Calculated properties

Crystal & Theory & Remark & Result \\
\hline
monolayer CaFI stacked on monolayer MoSi₂N₄ & HSE06 with r²SCAN's spin-orbit shift & - & calculated bandgap of MoSi₂N₄ 2.40 eV; calculated bandgap of CaFI 5.25 eV \\
monolayer Mo₀.₂₅W₀.₇₅Se₂ stacked on monolayer MoTe₂ & HSE06 with r²SCAN's spin-orbit shift & - & calculated bandgap of MoTe₂ 1.37 eV; calculated bandgap of Mo₀.₂₅W₀.₇₅Se₂ 1.74 eV \\
Bi2Se3 on WSe2 & HSE06 with r²SCAN's spin-orbit shift & unreliable, as it has next to no gap & calculated bandgap of WSe₂ 1.72 eV \\
monolayer MoSe₂ stacked on monolayer PbI₂ & HSE06 with r²SCAN's spin-orbit shift & - & calculated bandgap of PbI₂ 2.54 eV; calculated bandgap of MoSe₂ 1.79 eV \\
monolayer Mo₀.₅W₀.₅Se₂ stacked on monolayer MoSSe & HSE06 with r²SCAN's spin-orbit shift & - & calculated bandgap of MoSSe 1.94 eV; calculated bandgap of Mo₀.₅W₀.₅Se₂ 1.76 eV \\
monolayer WSi₂N₄ stacked on monolayer Mo₀.₂₅W₀.₇₅S₂ & HSE06 with r²SCAN's spin-orbit shift & - & calculated bandgap of Mo₀.₂₅W₀.₇₅S₂ 2.048 eV; calculated bandgap of WSi₂N₄ 2.730 eV \\
PtO2 on WSe2 & HSE06 with r²SCAN's spin-orbit shift & - & calculated bandgap of WSe₂ 1.72 eV; calculated bandgap of PtO₂ 3.43 eV \\
monolayer MgBr₂ stacked on monolayer ZrSe₂ & HSE06 with r²SCAN's spin-orbit shift & - & calculated bandgap of ZrSe₂ 1.08 eV; calculated bandgap of MgBr₂ 5.90 eV \\
WS2 on ZrS2 & HSE06 with r²SCAN's spin-orbit shift & - & calculated bandgap of ZrS₂ 1.981 eV; calculated bandgap of WS₂ 2.044 eV \\
monolayer PtSeTe stacked on monolayer PtSeS & HSE06 with r²SCAN's spin-orbit shift & - & calculated bandgap of PtSeS 2.111 eV; calculated bandgap of PtSeTe 1.131 eV \\
monolayer SiH stacked on monolayer MoSe₂ & HSE06 with r²SCAN's spin-orbit shift & - & calculated bandgap of MoSe₂ 1.79 eV; calculated bandgap of SiH 2.91 eV \\
monolayer HfS₂ stacked on monolayer Mo₀.₂₅W₀.₇₅S₂ & HSE06 with r²SCAN's spin-orbit shift & - & calculated bandgap of Mo₀.₂₅W₀.₇₅S₂ 2.05 eV; calculated bandgap of HfS₂ 2.01 eV \\
monolayer HgI₂ stacked on monolayer MoSi₂N₄ & HSE06 with r²SCAN's spin-orbit shift & - & calculated bandgap of MoSi₂N₄ 2.40 eV; calculated bandgap of HgI₂ 2.56 eV \\
monolayer GaS stacked on monolayer HfS₂ & HSE06 with r²SCAN's spin-orbit shift & - & calculated bandgap of HfS₂ 2.01 eV; calculated bandgap of GaS 3.30 eV \\
monolayer SnSb₂Te₄ stacked on monolayer WS₂ & HSE06 with r²SCAN's spin-orbit shift & - & calculated bandgap of WS₂ 2.04 eV; calculated bandgap of SnSb₂Te₄ 0.585 eV \\
monolayer PdSe₂ stacked on monolayer TiNBr & HSE06 with r²SCAN's spin-orbit shift & unreliable, as it has next to no gap & calculated bandgap of TiNBr 1.597 eV; calculated bandgap of PdSe₂ 2.252 eV \\